{"formula": "tetragonal In6 Pd4 Sr1", "sg": "I-42m", "xc": "r²SCAN", "shear modulus [GPa]": 31.9, "Young's modulus [GPa]": 84.7, "Poisson ratio": 0.33, "density [g/cm³]": 8.06, "hydrostatic bulk modulus [GPa]": 82.7, "universal anisotropy index": 0.24}
{"formula": "HfAsN", "sg": "P4/nmm", "xc": "GGA-PBEsol", "lowest optical phonon at the zone centre (negative if imaginary) [cm⁻¹]": -158.6}
{"formula": "YSc2Al", "sg": "Immm", "xc": "r²SCAN", "permittivity at 633 nm (ε1)": -0.51, "permittivity at 633 nm (ε2)": 20}
{"formula": "orthorhombic O7 P2 V1", "sg": "Fdd2", "xc": "r2SCAN+U", "energy above hull [meV/atom]": 28, "density [g/cm³]": 2.91}
{"formula": "rhombohedral Hf5 N6 Na2", "sg": "R-3m", "xc": "HSE", "theoretical band gap [eV]": 0.0}
{"formula": "Pu2SiO5", "sg": "C2/c", "xc": "r2SCAN+U", "field gradient Vzz (Si) [×10²¹ V/m²]": 0.88, "field gradient's asymmetry (Si)": 0.59}
{"formula": "tetragonal N1 Ti2 V1 Zn1", "sg": "P4/mmm", "xc": "r²SCAN", "resistivity times mean free path along worst axis [×10⁻¹⁶ Ω m²]": 71.5}
{"formula": "orthorhombic Ca1 Li1 Sb1", "sg": "Pnma", "xc": "HSE", "theoretical band gap [eV]": 1.2}
{"formula": "α-quartz silicon dioxide", "sg": "P3221", "case": "Si-site As paired with Si-site Zr", "xc": "HSE", "binding energy (positive if they attract) (As_Si(+1) + Zr_Si(0) → As_Si–Zr_Si(+1)) [eV]": 0.25}
{"formula": "LiNpF6", "sg": "C2/m", "xc": "r2SCAN+U", "electrons per atom (filled shells, Np 6d)": 1.3, "band centre from the valence band top (filled shells, Np 6d) [eV]": -4.16, "electrons per atom (filled shells, Np 5f)": 3.4, "band centre from the valence band top (filled shells, Np 5f) [eV]": -1.85, "electrons per atom (filled shells, F 2p)": 5.4, "band centre from the valence band top (filled shells, F 2p) [eV]": -3.31}
{"formula": "tetragonal As2 Ce1 Co1", "sg": "P4/nmm", "xc": "GGA-PBEsol", "spin polarisation near the Fermi level [%]": 29.55, "largest spin moment on one atom [μB]": 0.589}
{"formula": "orthorhombic Be3 S1 Te3 Zn1", "sg": "Ima2", "xc": "GGA-PBEsol", "formation energy [eV/atom]": -0.4}
{"formula": "delafossite AgScO2", "case": "for T = 300 K", "xc": "r²SCAN", "frequency below which heat is carried (50%) [cm-1]": 102, "frequency below which heat is carried (90%) [cm-1]": 271}
{"formula": "CdCl2-type nickel diiodide", "xc": "MS2", "volume [Å³/atom]": 31}
{"formula": "hexagonal S2 Se6 Ta1 W3", "sg": "P-6m2", "case": "Se-site Sb (site 1 of 3), 1 out of 18", "xc": "r2SCAN+D3(BJ)", "substitution energy [eV]": 2.1}
{"formula": "C12H14N2O3S", "sg": "P-1", "xc": "r2SCAN+rVV10", "electron effective mass [m_e]": 4.40}
{"formula": "WB", "sg": "Pnma", "case": "(102) surface", "xc": "r²SCAN", "work function [eV]": 4.6}
{"formula": "orthorhombic Au4 Cu1 Ga1", "sg": "Cmmm", "xc": "r²SCAN", "resistivity at 300 K [μΩ cm]": 14}
{"formula": "triclinic C14H18F2N6O6", "sg": "P-1", "xc": "r2SCAN+rVV10", "elastic constant (C44) [GPa]": 10.9, "elastic constant (C55) [GPa]": 14.8, "elastic constant (C66) [GPa]": 20.2, "elastic constant (C14) [GPa]": 5.6, "elastic constant (C15) [GPa]": -3.9, "elastic constant (C16) [GPa]": -17.8}
{"formula": "monoclinic Ag1 Ce2 N1 P2", "sg": "C2/m", "xc": "HSE", "sizes of the largest moments within atomic spheres (Ce) [μB]": 0.93}
{"formula": "trigonal Na2 S1 Se1 Sr1", "sg": "P-3m1", "case": "superlattice period 2 + 2", "xc": "WC", "electron effective mass [m_e]": 0.24}
{"formula": "orthorhombic Co2 Ni1 Pd6", "sg": "Fmmm", "xc": "GGA-PBEsol", "volume [Å³/atom]": 13}
{"formula": "monoclinic K3 Np1 Se6 V2", "sg": "C2/m", "xc": "r2SCAN+rVV10", "electrons per atom (filled shells, K 3p)": 6.0, "band centre from the Fermi level (filled shells, K 3p) [eV]": -14.36, "electrons per atom (filled shells, Np 6d)": 2.3, "electrons per atom (filled shells, Np 5f)": 4.0, "band centre from the Fermi level (filled shells, Np 5f) [eV]": -1.08, "electrons per atom (filled shells, V 3d)": 3.6}
{"formula": "tetragonal Cu2 La2 O5", "sg": "P42/m", "xc": "r2SCAN+U", "field gradient Vzz (La) [×10²¹ V/m²]": -9.66, "field gradient's asymmetry (La)": 0.55, "quadrupole coupling size (La) [MHz]": 48.1, "highest NQR line (La) [MHz]": 9.98, "field gradient Vzz (Cu) [×10²¹ V/m²]": -3.21, "field gradient's asymmetry (Cu)": 0.09}